formula; symmetry; method; result
MgGe2Zn2O5; R3m; HSE; "cell volume (hexagonal axes, Z = 3) 421.4 Å³; volume per atom 14.05 Å³"
ordered Cd0.5Zn0.5Te; R3m; GGA-PBE; cell volume (hexagonal axes, 12 atoms) 393.8 Å³
C44H28; P-1; r2SCAN+rVV10; "cell volume (72 atoms) 679.7 Å³; volume per atom 9.440 Å³"
Hf2S; P-3m1; PET-OMat-S (machine-learned potential); "cell volume (Z = 1) 58.21 Å³; volume per atom 19.40 Å³"
TaNbCN; Pmn21; GGA-PBE; cell volume (Z = 2) 89.92 Å³
Ta2TiO6; Cm; MACE-MPA-0 (machine-learned potential); "cell volume 421.0 Å³; number of formula units Z 4; volume per atom 11.69 Å³"
CuAlS2; P3m1; PET-OMat-S+D3(BJ) (machine-learned potential); cell volume (4 atoms) 64.22 Å³
SrTiO3; Imma; mBEEF; cell volume (20 atoms) 240.4 Å³
C14 TiFe2; -; EAM (force field); "cell volume 159.2 Å³; number of formula units Z 4; volume per atom 13.27 Å³"
BaCdPuO5; C2/c; r²SCAN; cell volume (32 atoms) 564.8 Å³
ordered Hg0.8Mg0.2S; R-3m; HISS; cell volume (hexagonal axes, 30 atoms) 603.0 Å³
Ba2CrSe4; Pnma; r2SCAN+rVV10; cell volume (28 atoms) 819.8 Å³